Calculations on Ti₄GeAsN₂ [P6̄m2, hexagonal] with DFT (r2SCAN) yield a Ti 3d partial density of states at the Fermi level per eV per Ti atom of 0.74, a Ge 4s partial density of states at the Fermi level per eV per Ge atom of 0.022, a Ge 4p partial density of states at the Fermi level per eV per Ge atom of 0.25, an As 4s partial density of states at the Fermi level per eV per As atom of 0.012, an As 4p partial density of states at the Fermi level per eV per As atom of 0.073 and a N 2p partial density of states at the Fermi level per eV per N atom of 0.048.